r2SCAN run on CaRhF6 (space group P312) finished: isochoric heat capacity (50 K) = 39.2 J/(mol K), isochoric heat capacity (100 K) = 86.4 J/(mol K), isochoric heat capacity (200 K) = 142.4 J/(mol K), isochoric heat capacity (298 K) = 167.2 J/(mol K), isochoric heat capacity (600 K) = 190.4 J/(mol K), isochoric heat capacity (1000 K) = 196.0 J/(mol K)
PBEsol+DMFT run on Ir2Pt2Ni3 (space group C2/m) finished: electronic heat capacity coefficient γ = 40.425 mJ/(mol K²)
r²SCAN, harmonic run on MgHf2N3 (space group P-3m1), at: M finished: ratio of the lowest phonon gap's upper edge to its lower (1 if there is no gap) by r2SCAN = 1.07, zero-point energy by r2SCAN = 64.2 meV per atom, vibrational entropy at 298 K by r2SCAN = 117.6 J/(mol K), lowest phonon at M (negative if imaginary) by r2SCAN = 118 cm⁻¹
r2SCAN run on Sr3InSn3 (space group C2/m) finished: energy above hull = 30 meV/atom, cohesive energy = 3.20 eV/atom, states at Fermi level = 0.29 per eV per atom, unenhanced Sommerfeld coefficient = 4.69 mJ/(mol K²), density = 5.27 g/cm³, formation energy with spin-orbit coupling = -0.698 eV/atom
r2SCAN run on LaRhIn (space group P21/m) finished: energy above hull = 8 meV/atom, cohesive energy = 4.74 eV/atom, states at Fermi level = 0.62 per eV per atom, unenhanced Sommerfeld coefficient = 4.38 mJ/(mol K²), density = 8.50 g/cm³
PBEsol+DMFT run on Zr3Ru (space group Pm-3n) (remark: doubtful: differences from other cells or methods may come from unequal k-meshes, smearings or other settings) finished: electronic heat capacity coefficient γ = 15.744 mJ/(mol K²)
r2SCAN run on La2Sc2Ge2H (space group I4/mmm) finished: energy above hull = 5 meV/atom, cohesive energy = 4.57 eV/atom, states at Fermi level = 0.48 per eV per atom, unenhanced Sommerfeld coefficient = 7.84 mJ/(mol K²), density = 5.50 g/cm³
r2SCAN run on HfCuSn2 (space group P4/nmm) finished: energy above hull = 22 meV/atom, cohesive energy = 4.39 eV/atom, states at Fermi level = 0.47 per eV per atom, unenhanced Sommerfeld coefficient = 4.40 mJ/(mol K²), density = 10.09 g/cm³, formation energy with spin-orbit coupling = -0.195 eV/atom
r²SCAN+rVV10 run on NiTeSe (space group P3m1) finished: energy above hull = 7 meV/atom, cohesive energy = 3.66 eV/atom, states at Fermi level = 0.41 per eV per atom, unenhanced Sommerfeld coefficient = 2.91 mJ/(mol K²), density = 7.29 g/cm³, formation energy with spin-orbit coupling = -0.288 eV/atom [experiment: NiTeSe (kitkaite, P-3m1): density 7.19 g/cm³ (from lattice constants, X-ray)]
PBEsol+DMFT run on Co3Ni5 (space group I-4m2), in the Rh3Ni5 lattice finished: electronic heat capacity coefficient γ = 313.20 mJ/(mol K²)
r2SCAN run on SrGeV2O8 (space group C2/c) finished: isochoric heat capacity (50 K) = 35 J/(mol K), isochoric heat capacity (100 K) = 91 J/(mol K), isochoric heat capacity (200 K) = 172 J/(mol K), isochoric heat capacity (298 K) = 216 J/(mol K), isochoric heat capacity (600 K) = 270 J/(mol K), isochoric heat capacity (1000 K) = 288 J/(mol K)
PBEsol+DMFT run on LaTiAgN (space group Cmcm), in the LaZrAgN lattice finished: electronic heat capacity coefficient γ = 10.204 mJ/(mol K²)
r2SCAN run on ZrCo5Zn7 (space group Imm2) finished: energy above hull = 21 meV/atom, cohesive energy = 3.17 eV/atom, states at Fermi level = 0.47 per eV per atom, unenhanced Sommerfeld coefficient = 14.4 mJ/(mol K²), density = 8.07 g/cm³
PBEsol+DMFT run on Ni3GeTe2 (space group P63/mmc), freestanding sheet, N = 2 layers finished: electronic heat capacity coefficient γ = 9.000 mJ/(mol K²)
PBEsol+DMFT run on CrRh8 (space group I4/mmm) finished: electronic heat capacity coefficient γ = 28.341 mJ/(mol K²)
PBEsol+DMFT run on Co2B (space group I4/mcm), at 2.5 GPa finished: electronic heat capacity coefficient γ = 32.25 mJ/(mol K²) [experiment: Co2B (I4/mcm) at ambient pressure: Sommerfeld coefficient 13.401 mJ/(mol K²)]
PBEsol run on Mg2PtAg (space group P4/mmm) finished: lowest optical phonon at the zone centre (negative if imaginary) = 84.21 cm⁻¹, mean linear thermal expansion coefficient at 300 K = 16.06 10⁻⁶/K, mean Grüneisen parameter at 300 K = 1.898, heat capacity at constant pressure at 300 K = 96.56 J/(mol K), entropy at 298.15 K = 140.96 J/(mol K)
r²SCAN+rVV10 run on ordered MnTe0.5Se1.5 (space group P-3m1) finished: energy above hull = 44 meV/atom, cohesive energy = 3.53 eV/atom, states at Fermi level = 0.35 per eV per atom, unenhanced Sommerfeld coefficient = 2.49 mJ/(mol K²), density = 5.92 g/cm³, formation energy with spin-orbit coupling = -0.611 eV/atom
PET-MAD, harmonic, at constant volume, on a structure that the potential relaxed and DFT didn't run on PdZrO3 (space group P-1) finished: harmonic heat capacity at 298 K by a learned potential = 95.0 J/(mol K)
PBEsol+DMFT run on LaNi2BiC (space group Cmcm) finished: electronic heat capacity coefficient γ = 8.665 mJ/(mol K²)
r2SCAN run on Nb2CoPd (space group P4/mmm) finished: energy above hull = 35 meV/atom, cohesive energy = 5.62 eV/atom, states at Fermi level = 0.67 per eV per atom, unenhanced Sommerfeld coefficient = 6.28 mJ/(mol K²), density = 9.57 g/cm³
r2SCAN run on AuSn with Fe on 2 of 10 Au sites finished: volume change on forming from the elements = 0.533 %, heat of formation = -0.123 eV/atom, energy above competing phases = 0.044 eV/atom
PBEsol+DMFT run on Fe2SiGe (space group P4/mmm) finished: electronic heat capacity coefficient γ = 2.264 mJ/(mol K²)
r2SCAN run on WNi2Pt6 (space group C2/m) finished: energy above hull = 30 meV/atom, cohesive energy = 5.89 eV/atom, states at Fermi level = 0.82 per eV per atom, unenhanced Sommerfeld coefficient = 17.37 mJ/(mol K²), density = 19.02 g/cm³, formation energy with spin-orbit coupling = -0.171 eV/atom